Simulation summary

PBEsol predicts that monoclinic SnMgSi2O6 (space group C2/c, monoclinic) has a cell volume V of 531.5 Å³, a number of formula units Z of 4 and a volume per atom of 13.29 Å³.
r2SCAN predicts that tetragonal K2CdCl4 (space group I4/mmm, tetragonal) has a cell volume V (Z = 2) of 420.8 Å³.
LDA gives tetragonal Cs4NaLi3Se4 (space group I-42m, tetragonal) a cell volume V of 667.5 Å³ and a number of atoms in the cell of 24.
r2SCAN predicts that wurtzite CdS has a cell volume V (4 atoms) of 101.9 Å³.